First-principles data

With DFT-r2SCAN, we obtain for CuMnSe3Sr (P21/m, #11) a volume scaling exponent of the magnetic moment of 0.41 and a bulk modulus of 45.7 GPa.
With DFT-r2SCAN, we obtain for Ru on La's site in amorphous La2O3 (mean over sites) (remark: the same calculation in HSE06 failed its lab check; a learned potential made the glass) a (3+/2+) level relative to the valence band maximum of 0.21 eV, a (2+/+) level relative to the valence band maximum of 1.56 eV, a (+/0) level relative to the valence band maximum of 1.70 eV and a (0/−) level relative to the valence band maximum of 2.31 eV.
With DFT-r2SCAN, we obtain for ZrRh (Cmcm) an average imaginary part of the interband relative permittivity (800–2500 nm) of 29.
With DFT-r2SCAN, we obtain for LiO (P-62m, #189) (P = 9 GPa) a κl,avg (300 K) of 14.92 W/m-K, a 300 K lattice thermal conductivity (LTC) transverse to the c axis of 14.15 W/m-K, a lattice contribution to the c-axis thermal conductivity at 300 K of 16.45 W/m-K and a mean κ_lat of the monoisotopic crystal at T = 300 K of 15.04 W/m-K.
Calculations on holes in AgCdCuS4Si (I-4, #82) with HSE06 with spin–orbit coupling yield a Seebeck coefficient at 900 K and a carrier concentration of 1e+18 cm⁻³ of 800 μV/K, a Seebeck coefficient at 900 K and a carrier concentration of 1e+19 cm⁻³ of 602 μV/K, a Seebeck coefficient at 900 K and a carrier concentration of 1e+20 cm⁻³ of 404 μV/K and a Seebeck coefficient at 900 K and a carrier concentration of 1e+21 cm⁻³ of 214 μV/K.
Calculations on the 119Sn Mössbauer spectrum of MnSn2 (Fddd, #70) with DFT-r2SCAN yield an average isomer shift relative to CaSnO3 or SnO2 of 2.33 mm/s.
Calculations on LaIr2SnP (P4/nmm) with DFT-HSE06 yield a bandgap calculated with spin–orbit coupling (SOC) of 0.00 eV.
Calculations on AgAu3In3Pd2 (P-62m, #189) with DFT-r2SCAN yield a plasma frequency ωp of 6.34 eV, a root-mean-square Fermi velocity of 10.2 ×10⁵ m/s, a bulk resistivity × electron mean free path of 13.0 ×10⁻¹⁶ Ω m², a minimum unscreened plasma frequency of 5.97 eV, a Drude plasma energy (maximum over directions) of 6.52 eV and a best-axis ρλ of 12.7 ×10⁻¹⁶ Ω m².